With r2SCAN+rVV10, we obtain for Ca2SbAs2 (P4/mbm) (remark: metallic, and in good metals electrons carry most of the heat) a Pugh's ratio B/G of 2.48, a longitudinal wave velocity of 4.26 km/s, a transverse acoustic velocity of 2.18 km/s, an average elastic wave velocity v_m of 2.44 km/s, a T_D of 250 K and a κ_ph,min of 0.57 W/(m K).
Calculations on UH4C8O6 (P-1) with r2SCAN+rVV10 yield a Pugh's ratio B/G of 2.24, a longitudinal wave velocity of 3.58 km/s, a transverse acoustic velocity of 1.89 km/s, an average elastic wave velocity v_m of 2.12 km/s, a T_D of 279 K and a κ_ph,min of 0.81 W/(m K).